Simulation summary

formula & symmetry & case & method & remark & result \\
\hline
Ba(BrO3)2·H2O & C2/c & electrons & HSE06 with spin–orbit coupling & - & 300 K Seebeck coefficient when doped to 1e+18 carriers per cubic centimeter -628 μV K⁻¹; 300 K Seebeck coefficient when doped to 1e+19 carriers per cubic centimeter -430 μV K⁻¹; 300 K Seebeck coefficient when doped to 1e+20 carriers per cubic centimeter -238 μV K⁻¹; 300 K Seebeck coefficient when doped to 1e+21 carriers per cubic centimeter -76 μV K⁻¹ \\
thortveitite-type lutetium disilicate & - & electrons as charge carriers & r²SCAN with spin–orbit coupling & - & 300 K Seebeck coefficient when doped to 1e+18 carriers per cubic centimeter -400 μV K⁻¹; 300 K Seebeck coefficient when doped to 1e+19 carriers per cubic centimeter -210 μV K⁻¹; 300 K Seebeck coefficient when doped to 1e+20 carriers per cubic centimeter -67 μV K⁻¹ \\
Nb2O5 & P21/m & holes & r²SCAN with spin–orbit coupling & - & 300 K Seebeck coefficient when doped to 1e+18 carriers per cubic centimeter 678 μV K⁻¹; 300 K Seebeck coefficient when doped to 1e+19 carriers per cubic centimeter 480 μV K⁻¹; 300 K Seebeck coefficient when doped to 1e+20 carriers per cubic centimeter 287 μV K⁻¹; 300 K Seebeck coefficient when doped to 1e+21 carriers per cubic centimeter 135 μV K⁻¹ \\
Y3Rh9Sn3Si2 & P-62m & holes & HSE06 with spin–orbit coupling & - & 300 K Seebeck coefficient when doped to 1e+18 carriers per cubic centimeter -5 μV K⁻¹; 300 K Seebeck coefficient when doped to 1e+19 carriers per cubic centimeter -5 μV K⁻¹; 300 K Seebeck coefficient when doped to 1e+20 carriers per cubic centimeter -4 μV K⁻¹; 300 K Seebeck coefficient when doped to 1e+21 carriers per cubic centimeter 2 μV K⁻¹ \\
Ag$_2$SnTeSe$_2$ & Cmc2$_1$, no. 36 & electrons as charge carriers & HSE06 with spin–orbit coupling & - & 300 K Seebeck coefficient when doped to 1e+18 carriers per cubic centimeter -192 μV K⁻¹; 300 K Seebeck coefficient when doped to 1e+19 carriers per cubic centimeter -65 μV K⁻¹; 300 K Seebeck coefficient when doped to 1e+20 carriers per cubic centimeter -21 μV K⁻¹ \\
dibismuth tritelluride & Fmm2, no. 42 & electrons as charge carriers & HSE06 with spin–orbit coupling & - & 300 K Seebeck coefficient when doped to 1e+18 carriers per cubic centimeter -296 μV K⁻¹; 300 K Seebeck coefficient when doped to 1e+19 carriers per cubic centimeter -187 μV K⁻¹; 300 K Seebeck coefficient when doped to 1e+20 carriers per cubic centimeter -42 μV K⁻¹ \\
anti-Ruddlesden-Popper Ba$_4$Sb$_2$O & I4/mmm, no. 139 & holes & r²SCAN with spin–orbit coupling & The undoped crystal's own electrons and holes change the coefficient by 10 μV/K or more up to 10¹⁸ per cm³ at 900 K, and the second set's often at heavier doping and lower temperature too. Those values hang on the gap, and on giving electrons and holes the same relaxation time. r2SCAN usually makes a gap too narrow. HSE06 gives these bands a gap of 0.95 eV & 300 K Seebeck coefficient when doped to 1e+18 carriers per cubic centimeter 393 μV K⁻¹; 300 K Seebeck coefficient when doped to 1e+19 carriers per cubic centimeter 206 μV K⁻¹; 300 K Seebeck coefficient when doped to 1e+20 carriers per cubic centimeter 67 μV K⁻¹; 300 K Seebeck coefficient when doped to 1e+21 carriers per cubic centimeter 29 μV K⁻¹ \\
cotunnite-type thorium disulphide & - & holes & r²SCAN with spin–orbit coupling & - & 300 K Seebeck coefficient when doped to 1e+18 carriers per cubic centimeter 445 μV K⁻¹; 300 K Seebeck coefficient when doped to 1e+19 carriers per cubic centimeter 258 μV K⁻¹; 300 K Seebeck coefficient when doped to 1e+20 carriers per cubic centimeter 132 μV K⁻¹; 300 K Seebeck coefficient when doped to 1e+21 carriers per cubic centimeter 66 μV K⁻¹ \\
YScGe$_2$O$_7$ & C2, no. 5 & holes & HSE06 with spin–orbit coupling & - & 300 K Seebeck coefficient when doped to 1e+18 carriers per cubic centimeter 645 μV K⁻¹; 300 K Seebeck coefficient when doped to 1e+19 carriers per cubic centimeter 447 μV K⁻¹; 300 K Seebeck coefficient when doped to 1e+20 carriers per cubic centimeter 254 μV K⁻¹; 300 K Seebeck coefficient when doped to 1e+21 carriers per cubic centimeter 102 μV K⁻¹ \\
ordered W$_{0.875}$Mo$_{0.125}$Se$_2$ & P$\bar{6}$m2, no. 187 & holes & r²SCAN with spin–orbit coupling & The undoped crystal's own electrons and holes change the coefficient by 10 μV/K or more up to 10¹⁸ per cm³ at 900 K, and the second set's often at heavier doping and lower temperature too. Those values hang on the gap, and on giving electrons and holes the same relaxation time. r2SCAN usually makes a gap too narrow. HSE06 gives these bands a gap of 1.40 eV & 300 K Seebeck coefficient when doped to 1e+18 carriers per cubic centimeter 475 μV K⁻¹; 300 K Seebeck coefficient when doped to 1e+19 carriers per cubic centimeter 281 μV K⁻¹; 300 K Seebeck coefficient when doped to 1e+20 carriers per cubic centimeter 129 μV K⁻¹; 300 K Seebeck coefficient when doped to 1e+21 carriers per cubic centimeter 41 μV K⁻¹ \\
CuP$_{10}$ & P$\bar{1}$, no. 2 & holes & HSE06 with spin–orbit coupling & - & 300 K Seebeck coefficient when doped to 1e+18 carriers per cubic centimeter 617 μV K⁻¹; 300 K Seebeck coefficient when doped to 1e+19 carriers per cubic centimeter 419 μV K⁻¹; 300 K Seebeck coefficient when doped to 1e+20 carriers per cubic centimeter 220 μV K⁻¹; 300 K Seebeck coefficient when doped to 1e+21 carriers per cubic centimeter 28 μV K⁻¹ \\
LiLaO$_2$ & P2$_1$/c, no. 14 & holes & r²SCAN with spin–orbit coupling & - & 300 K Seebeck coefficient when doped to 1e+18 carriers per cubic centimeter 647 μV K⁻¹; 300 K Seebeck coefficient when doped to 1e+19 carriers per cubic centimeter 449 μV K⁻¹; 300 K Seebeck coefficient when doped to 1e+20 carriers per cubic centimeter 256 μV K⁻¹; 300 K Seebeck coefficient when doped to 1e+21 carriers per cubic centimeter 96 μV K⁻¹ \\
inverse spinel magnesium orthostannate & Imma, no. 74 & electrons as charge carriers & r²SCAN with spin–orbit coupling & - & 300 K Seebeck coefficient when doped to 1e+18 carriers per cubic centimeter -351 μV K⁻¹; 300 K Seebeck coefficient when doped to 1e+19 carriers per cubic centimeter -166 μV K⁻¹; 300 K Seebeck coefficient when doped to 1e+20 carriers per cubic centimeter -47 μV K⁻¹ \\
BaCaSn & Pnma, no. 62 & electrons as charge carriers & HSE06 with spin–orbit coupling & - & 300 K Seebeck coefficient when doped to 1e+18 carriers per cubic centimeter -370 μV K⁻¹; 300 K Seebeck coefficient when doped to 1e+19 carriers per cubic centimeter -181 μV K⁻¹; 300 K Seebeck coefficient when doped to 1e+20 carriers per cubic centimeter -55 μV K⁻¹; 300 K Seebeck coefficient when doped to 1e+21 carriers per cubic centimeter -44 μV K⁻¹ \\
La$_3$PdGa$_5$O$_{14}$ & P321, no. 150 & holes & r²SCAN with spin–orbit coupling & The holes are so heavy that they may hop rather than move in bands, which the calculation assumes & 300 K Seebeck coefficient when doped to 1e+18 carriers per cubic centimeter 753 μV K⁻¹; 300 K Seebeck coefficient when doped to 1e+19 carriers per cubic centimeter 555 μV K⁻¹; 300 K Seebeck coefficient when doped to 1e+20 carriers per cubic centimeter 358 μV K⁻¹; 300 K Seebeck coefficient when doped to 1e+21 carriers per cubic centimeter 174 μV K⁻¹ \\
Rb$_2$ZnH$_4$ & Pnma, no. 62 & electrons as charge carriers & HSE06 with spin–orbit coupling & - & 300 K Seebeck coefficient when doped to 1e+18 carriers per cubic centimeter -573 μV K⁻¹; 300 K Seebeck coefficient when doped to 1e+19 carriers per cubic centimeter -377 μV K⁻¹; 300 K Seebeck coefficient when doped to 1e+20 carriers per cubic centimeter -193 μV K⁻¹; 300 K Seebeck coefficient when doped to 1e+21 carriers per cubic centimeter -48 μV K⁻¹ \\
WSb$_2$O$_6$ & P$\bar{1}$, no. 2 & electrons as charge carriers & HSE06 with spin–orbit coupling & - & 300 K Seebeck coefficient when doped to 1e+18 carriers per cubic centimeter -525 μV K⁻¹; 300 K Seebeck coefficient when doped to 1e+19 carriers per cubic centimeter -327 μV K⁻¹; 300 K Seebeck coefficient when doped to 1e+20 carriers per cubic centimeter -132 μV K⁻¹; 300 K Seebeck coefficient when doped to 1e+21 carriers per cubic centimeter -16 μV K⁻¹ \\
β-LiErO$_2$ & - & holes & r²SCAN with spin–orbit coupling & - & 300 K Seebeck coefficient when doped to 1e+18 carriers per cubic centimeter 743 μV K⁻¹; 300 K Seebeck coefficient when doped to 1e+19 carriers per cubic centimeter 545 μV K⁻¹; 300 K Seebeck coefficient when doped to 1e+20 carriers per cubic centimeter 351 μV K⁻¹; 300 K Seebeck coefficient when doped to 1e+21 carriers per cubic centimeter 174 μV K⁻¹ \\
digold trioxide & Fdd2, no. 43 & electrons as charge carriers & r²SCAN with spin–orbit coupling & The undoped crystal's own electrons and holes change the coefficient by 10 μV/K or more up to 10¹⁸ per cm³ at 900 K, and the second set's often at heavier doping and lower temperature too. Those values hang on the gap, and on giving electrons and holes the same relaxation time. r2SCAN usually makes a gap too narrow. HSE06 gives these bands a gap of 2.47 eV & 300 K Seebeck coefficient when doped to 1e+18 carriers per cubic centimeter -567 μV K⁻¹; 300 K Seebeck coefficient when doped to 1e+19 carriers per cubic centimeter -370 μV K⁻¹; 300 K Seebeck coefficient when doped to 1e+20 carriers per cubic centimeter -191 μV K⁻¹; 300 K Seebeck coefficient when doped to 1e+21 carriers per cubic centimeter -69 μV K⁻¹ \\
chalcopyrite BeSiP$_2$ & - & holes & HSE06 with spin–orbit coupling & - & 300 K Seebeck coefficient when doped to 1e+18 carriers per cubic centimeter 538 μV K⁻¹; 300 K Seebeck coefficient when doped to 1e+19 carriers per cubic centimeter 342 μV K⁻¹; 300 K Seebeck coefficient when doped to 1e+20 carriers per cubic centimeter 166 μV K⁻¹; 300 K Seebeck coefficient when doped to 1e+21 carriers per cubic centimeter 46 μV K⁻¹ \\
ZnIn$_2$Te$_2$S$_2$ & P1, no. 1 & electrons as charge carriers & r²SCAN with spin–orbit coupling & - & 300 K Seebeck coefficient when doped to 1e+18 carriers per cubic centimeter -277 μV K⁻¹; 300 K Seebeck coefficient when doped to 1e+19 carriers per cubic centimeter -106 μV K⁻¹; 300 K Seebeck coefficient when doped to 1e+20 carriers per cubic centimeter -45 μV K⁻¹ \\
AgMgInSe$_3$ & Cm, no. 8 & holes & r²SCAN with spin–orbit coupling & The undoped crystal's own electrons and holes change the coefficient by 10 μV/K or more up to 10¹⁸ per cm³ at 600 K and up to 10¹⁹ at 900 K, and the second set's often at heavier doping and lower temperature too. Those values hang on the gap, and on giving electrons and holes the same relaxation time. r2SCAN usually makes a gap too narrow. HSE06 gives these bands a gap of 1.21 eV & 300 K Seebeck coefficient when doped to 1e+18 carriers per cubic centimeter 588 μV K⁻¹; 300 K Seebeck coefficient when doped to 1e+19 carriers per cubic centimeter 389 μV K⁻¹; 300 K Seebeck coefficient when doped to 1e+20 carriers per cubic centimeter 194 μV K⁻¹; 300 K Seebeck coefficient when doped to 1e+21 carriers per cubic centimeter 42 μV K⁻¹ \\
ZrW2O8 & P-3m1 & electrons & r²SCAN with spin–orbit coupling & - & 300 K Seebeck coefficient when doped to 1e+18 carriers per cubic centimeter -515 μV K⁻¹; 300 K Seebeck coefficient when doped to 1e+19 carriers per cubic centimeter -320 μV K⁻¹; 300 K Seebeck coefficient when doped to 1e+20 carriers per cubic centimeter -150 μV K⁻¹; 300 K Seebeck coefficient when doped to 1e+21 carriers per cubic centimeter -60 μV K⁻¹ \\
BaNbO$_2$N & P4mm, no. 99 & electrons as charge carriers & HSE06 with spin–orbit coupling & - & 300 K Seebeck coefficient when doped to 1e+18 carriers per cubic centimeter -496 μV K⁻¹; 300 K Seebeck coefficient when doped to 1e+19 carriers per cubic centimeter -301 μV K⁻¹; 300 K Seebeck coefficient when doped to 1e+20 carriers per cubic centimeter -131 μV K⁻¹; 300 K Seebeck coefficient when doped to 1e+21 carriers per cubic centimeter -25 μV K⁻¹ \\